| Formula | Symmetry | System | observed | Functional | Workfunction [eV] |
|---|---|---|---|---|---|
| tetragonal Al15AuCu4La5 | I4mm | (001)-oriented surface, La termination above Al, 2 Al, Cu, La, Al, 2 Al and Au | - | r²SCAN | 2.61 |
| tetragonal GaNi2Sc3 | P4/mmm | (110)-oriented surface, t_film = 6.7 Å | - | HSE06 | 3.66 |
| hafnium digermanide | - | (100) thin film, approximately 8 Å thick, with Si on the outermost Ge sites | - | PBEsol | 4.57 |
| monoclinic Zn2Ag2Au3 | C2/m | (001)-oriented surface, t_film = 18.9 Å | - | optB88-vdW | 4.60 |
| LaCoZn | P-62m | (10-10) surface, 12.1 Å film | - | optPBE-vdW | 3.13 |
| tetragonal Rh2NdP2 | P4/nmm | (100)-oriented surface | - | r²SCAN | 4.01 |
| C49 hafnium disilicide | - | (021)-oriented surface | HfSi2 (Cmcm): work function = 4.51 eV (298 K) | r²SCAN | 4.82 |
| triclinic Bi11Ba13O36 | P-1 | (-121)-oriented surface, 4 O termination above 2 O | - | r²SCAN | 4.68 |
| Ni5Ge3 | C2/c | (001) surface, ending in half a plane of Ge over Ni | - | r²SCAN | 4.79 |
| WFeB | Pnma | (103) surface | - | r²SCAN | 4.54 |
| cubic SnZrCu2 | Fm-3m | (110)-oriented surface | - | r²SCAN | 4.56 |
| tetragonal AlIr5Mg2B2 | P4/mbm | (210)-oriented surface, Mg termination above Mg and Ir3Al | - | r²SCAN | 4.27 |